DFT results

| formula | space group | system | theory | theoretical EP at the smallest direct gap [eV] |
|---|---|---|---|---|
| tetragonal potassium indium telluride (KInTe2) | I4/mcm, No. 140 | - | r²SCAN+rVV10 | 0.00 |
| monoclinic MgZnAl2Sb2Te2 | P21, No. 4 | gap: HSE06, wavelength: 633, thickness: 500 | r2SCAN | 4.21 |
| triclinic Li15CuNi4(PO4)8 | P1, No. 1 | gap: HSE06, wavelength: 589, thickness: 500 | r²SCAN+U | 0.02 |